Calculated properties

r2SCAN+rVV10 run on Sb2S2Se (R-3m) finished: volume of the conventional unit cell (hexagonal axes, 15 atoms) = 379.2 Å³
r2SCAN+rVV10 run on HgBi2P2 (#12) finished: volume of the conventional unit cell = 271.4 Å³, number of atoms in the cell = 10
r2SCAN+rVV10 run on 3R-WSe2 (R3m) finished: volume of the conventional unit cell (hexagonal axes, Z = 3) = 186.4 Å³
DFT-PBEsol run on HoTlSe2 (R-3m) finished: volume of the conventional unit cell (hexagonal axes, Z = 3) = 330.1 Å³, volume per atom = 27.51 Å³
r2SCAN+rVV10 run on Na2Li2BaP2 (R-3m) finished: volume of the conventional unit cell (hexagonal axes, 21 atoms) = 464.5 Å³
DFT-r2SCAN run on SnF4 (I4/mmm) finished: volume of the conventional unit cell = 131.1 Å³, number of atoms in the cell = 10, volume per atom = 13.11 Å³
DFT-PBE run on Ba3SSe2 (#187) finished: volume of the conventional unit cell (12 atoms) = 433.0 Å³
DFT-HSE06 run on ScPtNiGa (#187) finished: volume of the conventional unit cell = 126.5 Å³, number of formula units Z = 2, volume per atom = 15.81 Å³